Calculated properties

Q: What does r²SCAN give for Ta5RuPt4 in P4/mmm?
A: The ħω_p is 5.65 eV, the root-mean-square Fermi velocity is 5.47 ×10⁵ m/s, the resistivity–mean free path product (ρλ) is 9.08 ×10⁻¹⁶ Ω m², the ω_p,min is 3.81 eV, the largest principal plasma frequency is 6.37 eV and the resistivity–mean free path product along the best axis is 7.11 ×10⁻¹⁶ Ω m².

Q: What does r²SCAN give for La7YCo3 in P3m1, no. 156?
A: The ħω_p is 2.46 eV, the root-mean-square Fermi velocity is 2.51 ×10⁵ m/s, the resistivity–mean free path product (ρλ) is 22.7 ×10⁻¹⁶ Ω m², the ω_p,min is 1.95 eV, the largest principal plasma frequency is 2.68 eV and the resistivity–mean free path product along the best axis is 19.3 ×10⁻¹⁶ Ω m².

Q: What does r²SCAN give for Ti3Ta2B6 in Cmmm, no. 65?
A: The ħω_p is 4.18 eV, the root-mean-square Fermi velocity is 4.74 ×10⁵ m/s, the resistivity–mean free path product (ρλ) is 14.5 ×10⁻¹⁶ Ω m², the ω_p,min is 3.07 eV, the largest principal plasma frequency is 5.65 eV and the resistivity–mean free path product along the best axis is 8.13 ×10⁻¹⁶ Ω m².

Q: What does r²SCAN give for Y5Te in Cm, no. 8?
A: The ħω_p is 1.62 eV, the root-mean-square Fermi velocity is 2.24 ×10⁵ m/s, the resistivity–mean free path product (ρλ) is 46.4 ×10⁻¹⁶ Ω m², the ω_p,min is 1.02 eV, the largest principal plasma frequency is 2.08 eV and the resistivity–mean free path product along the best axis is 30.5 ×10⁻¹⁶ Ω m².

Task: estimate the r²SCAN result for ScRhCuSn in F-43m, no. 216.
Answer: ħω_p 4.59 eV, root-mean-square Fermi velocity 5.23 ×10⁵ m/s and resistivity–mean free path product (ρλ) 12.6 ×10⁻¹⁶ Ω m²

Task: estimate the r²SCAN result for Ba2AgAl4Si3 in P-4m2.
Answer: ħω_p 3.68 eV, root-mean-square Fermi velocity 6.03 ×10⁵ m/s, resistivity–mean free path product (ρλ) 25.0 ×10⁻¹⁶ Ω m², ω_p,min 1.48 eV, largest principal plasma frequency 4.38 eV and resistivity–mean free path product along the best axis 18.1 ×10⁻¹⁶ Ω m²

Q: What does r²SCAN give for Pd12Sn3As in P4/mmm, no. 123?
A: The ħω_p is 2.29 eV, the root-mean-square Fermi velocity is 3.86 ×10⁵ m/s, the resistivity–mean free path product (ρλ) is 37.8 ×10⁻¹⁶ Ω m², the ω_p,min is 1.65 eV, the largest principal plasma frequency is 2.55 eV and the resistivity–mean free path product along the best axis is 29.8 ×10⁻¹⁶ Ω m².

Task: estimate the r²SCAN result for EuCu2Ga3 in P6/mmm, no. 191.
Answer: ħω_p 4.36 eV, root-mean-square Fermi velocity 5.72 ×10⁵ m/s, resistivity–mean free path product (ρλ) 15.6 ×10⁻¹⁶ Ω m², ω_p,min 4.09 eV, largest principal plasma frequency 4.48 eV and resistivity–mean free path product along the best axis 15.0 ×10⁻¹⁶ Ω m²

Task: estimate the r²SCAN result for LaPt2AuSi in P4/nmm, no. 129.
Answer: ħω_p 4.35 eV, root-mean-square Fermi velocity 5.57 ×10⁵ m/s, resistivity–mean free path product (ρλ) 15.3 ×10⁻¹⁶ Ω m², ω_p,min 3.67 eV, largest principal plasma frequency 4.65 eV and resistivity–mean free path product along the best axis 12.8 ×10⁻¹⁶ Ω m²

Task: estimate the r²SCAN result for ScNbGaC in P-6m2, no. 187.
Answer: ħω_p 3.91 eV, root-mean-square Fermi velocity 5.61 ×10⁵ m/s, resistivity–mean free path product (ρλ) 19.9 ×10⁻¹⁶ Ω m², ω_p,min 1.34 eV, largest principal plasma frequency 4.70 eV and resistivity–mean free path product along the best axis 14.2 ×10⁻¹⁶ Ω m²

Task: estimate the r²SCAN result for HfZrTiNi2Pd2As4 in Pm, no. 6.
Answer: ħω_p 0.80 eV, root-mean-square Fermi velocity 2.01 ×10⁵ m/s, resistivity–mean free path product (ρλ) 166 ×10⁻¹⁶ Ω m², ω_p,min 0.55 eV, largest principal plasma frequency 1.02 eV and resistivity–mean free path product along the best axis 103 ×10⁻¹⁶ Ω m²

Q: What does r²SCAN give for AgZnGa2 in C2/c, no. 15?
A: The ħω_p is 6.84 eV, the root-mean-square Fermi velocity is 10.7 ×10⁵ m/s, the resistivity–mean free path product (ρλ) is 12.1 ×10⁻¹⁶ Ω m², the ω_p,min is 6.11 eV, the largest principal plasma frequency is 7.51 eV and the resistivity–mean free path product along the best axis is 10.8 ×10⁻¹⁶ Ω m².

Q: What does r²SCAN give for Lu13Ni6In in R-3m, no. 166?
A: The ħω_p is 1.46 eV, the root-mean-square Fermi velocity is 1.41 ×10⁵ m/s, the resistivity–mean free path product (ρλ) is 36.6 ×10⁻¹⁶ Ω m², the ω_p,min is 1.44 eV, the largest principal plasma frequency is 1.51 eV and the resistivity–mean free path product along the best axis is 34.8 ×10⁻¹⁶ Ω m².

Q: What does r2SCAN+rVV10 give for K2TeCl5 in Cmcm?
A: The ħω_p is 2.28 eV, the root-mean-square Fermi velocity is 9.80 ×10⁵ m/s, the resistivity–mean free path product (ρλ) is 92.7 ×10⁻¹⁶ Ω m², the ω_p,min is 0.02 eV, the largest principal plasma frequency is 3.94 eV and the resistivity–mean free path product along the best axis is 30.9 ×10⁻¹⁶ Ω m².

Task: estimate the r2SCAN+rVV10 result for Cs6PdSb2 in R-3m.
Answer: ħω_p 0.20 eV, root-mean-square Fermi velocity 1.77 ×10⁵ m/s, ω_p,min 0.18 eV and largest principal plasma frequency 0.22 eV

Q: What does r²SCAN give for MgHfPd2Cu2Al2 in P-4m2, no. 115?
A: The ħω_p is 4.67 eV, the root-mean-square Fermi velocity is 5.75 ×10⁵ m/s, the resistivity–mean free path product (ρλ) is 14.3 ×10⁻¹⁶ Ω m², the ω_p,min is 4.32 eV, the largest principal plasma frequency is 4.83 eV and the resistivity–mean free path product along the best axis is 13.8 ×10⁻¹⁶ Ω m².